{"compound": "CaAtCl", "space_group": "C2/m", "method": "r²SCAN+rVV10", "E_vac − E_CBM (monolayer) [eV]": 2.35, "layer thickness between outermost atomic planes [Å]": 3.90, "centre-to-centre layer separation in the crystal [Å]": 6.63, "shortest interlayer contact [Å]": 4.02}
{"compound": "Rh2TiGa", "space_group": "I4/mmm, tetragonal", "method": "r2SCAN", "dip position in the reflection spectrum [nm]": 690, "R_min at the reflectivity dip [%]": 48}
{"compound": "CdPbSeTe", "space_group": "P3m1", "method": "r²SCAN+D3(BJ)", "density [g/cc]": 6.459, "nearest-neighbor distance averaged over all atoms [Å]": 2.804, "lattice constant a [Å]": 4.363, "unit-cell edge length c [Å]": 16.41, "d_avg (Pb site to first-shell neighbours) [Å]": 2.937}
{"compound": "La3Al4Si4", "space_group": "Immm, orthorhombic", "method": "r2SCAN", "dip position in the reflection spectrum [nm]": 420, "R_min at the reflectivity dip [%]": 47}